First-principles data

At the PBE+D3 level, CuAu-ordered GaAlN2 (space group P-4m2) shows a unit cell volume of 44.06 Å³ and a number of formula units Z of 1.
At the r2SCAN level, Co2ZrSi2 (space group I4/mmm) shows a cell volume V of 132.8 Å³ and a number of formula units Z of 2.
At the SevenNet-0 (machine-learned potential) level, the scandium manganese sulfide Sc2MnS4 (space group Fd-3m) shows a conventional cell volume (56 atoms) of 1196 Å³ and a volume per atom of 21.36 Å³.
At the PBEsol level, TiMo5 (space group Cmmm) shows a volume of the conventional unit cell (Z = 2) of 183.2 Å³.
According to PET-OMat-S (machine-learned potential), the plutonium bismuth antimonide Pu4BiSb3 (space group Pm-3m) has a unit-cell volume (8 atoms) of 250.1 Å³.
At the r2SCAN level, Ag2AuCu2 (space group Cm) shows a unit cell volume of 150.9 Å³ and a number of formula units Z of 2.
At the r2SCAN level, MgGa2O4 (space group P21/c) shows a volume of the conventional unit cell (Z = 8) of 700.0 Å³.
According to MACE-MPA-0 (machine-learned potential), WTeO6 (space group P-3) has a unit cell volume of 307.6 Å³ and a number of atoms in the cell of 24.
At the SevenNet-0 (machine-learned potential) level, SiO2 (space group I41/amd) shows a cell volume (12 atoms) of 105.0 Å³.
According to r2SCAN, CaZn3C2O8 (space group P21/m) has a conventional cell volume of 285.0 Å³ and a number of formula units Z of 2.
According to r2SCAN, the yttrium cobalt phosphide YCo5P3 (space group Cmcm) has a unit cell volume of 452.5 Å³, a number of formula units Z of 4 and a volume per atom of 12.57 Å³.
According to PBEsol+D3(BJ), zinc-blende AlP (space group F-43m) has a conventional cell volume of 160.4 Å³ and a number of formula units Z of 4.
At the r2SCAN+D4 level, P4O2S6 (space group C2/c) shows a volume of the conventional unit cell (Z = 4) of 1074 Å³.
At the PBEsol level, Ta3NbCo12 (space group Im-3m) shows a volume of the unit cell of 369.0 Å³ and a number of atoms in the cell of 32.
At the PBE level, gamma-TiCu (space group P4/nmm) shows a volume of the unit cell (4 atoms) of 57.93 Å³.
According to PBEsol, ordered Hf0.75Zr0.25C (space group Pm-3m) has a conventional cell volume (8 atoms) of 98.80 Å³ and a volume per atom of 12.35 Å³.
According to r2SCAN+U, the rubidium lithium oxide Rb2Li4O3 (space group C2/m) has a cell volume of 241.9 Å³ and a number of atoms in the cell of 18.
At the r2SCAN level, Mg7Cu8CdP8 (space group P-4m2) shows a cell volume V of 393.6 Å³, a number of atoms in the cell of 24 and a volume per atom of 16.40 Å³.
At the vdW-DF-cx level, the Au-Sn compound Au5Sn (space group R32) shows a volume of the unit cell (hexagonal axes, Z = 3) of 325.2 Å³.
According to r2SCAN, Th2GeAs (space group P4/mmm) has a volume of the conventional unit cell (4 atoms) of 111.0 Å³ and a volume per atom of 27.75 Å³.
According to PET-OMAD-S (machine-learned potential), In4Ga2NSb5 (space group P3m1) has a unit cell volume (12 atoms) of 349.5 Å³ and a volume per atom of 29.13 Å³.
At the HSE06 level, Ba4TiPo3O12 (space group R3) shows a unit-cell volume (hexagonal axes) of 972.6 Å³ and a number of formula units Z of 3.
At the HSE06 level, the calcium tantalum oxide Ca7Ta8O27 (space group R3m) shows a unit cell volume (hexagonal axes) of 1704 Å³, a number of formula units Z of 3 and a volume per atom of 13.52 Å³.
At the rVV10 level, TiSHCl (space group R3m) shows a cell volume (hexagonal axes, 12 atoms) of 180.3 Å³ and a volume per atom of 15.03 Å³.
According to r2SCAN+U, Cs23Ba3GdNi4F48 (space group P1) has a unit cell volume (79 atoms) of 1796 Å³ and a volume per atom of 22.73 Å³.
At the PET-MAD-S 1.6 (machine-learned potential) level, the Ca-Al-Bi compound Ca4AlBi (space group P4mm) shows a volume of the unit cell of 198.9 Å³ and a number of formula units Z of 1.
At the r2SCAN level, the tantalum titanium vanadium silicide TaTiV2Si2 (space group P4mm) shows a volume of the unit cell of 86.69 Å³, a number of atoms in the cell of 6 and a volume per atom of 14.45 Å³.
According to r2SCAN, the Ta-In compound Ta3In (space group P4/mmm) has a conventional cell volume of 74.84 Å³ and a number of formula units Z of 1.
According to PBEsol, ZrGeSi2O8 (space group P1) has a unit cell volume (24 atoms) of 411.8 Å³ and a volume per atom of 17.16 Å³.
According to LDA, the Y-Pt-Cu compound Y2PtCu (space group Fm-3m) has a volume of the unit cell of 314.3 Å³, a number of formula units Z of 4 and a volume per atom of 19.64 Å³.
According to PET-MAD-S 1.6 (machine-learned potential), HfGeSi2O8 (space group C2/m) has a unit cell volume (Z = 2) of 223.1 Å³.
At the r2SCAN level, the Ca-Ir-Pd-Ga compound Ca2Ir3PdGa4 (space group P-4m2) shows a unit cell volume (10 atoms) of 182.2 Å³.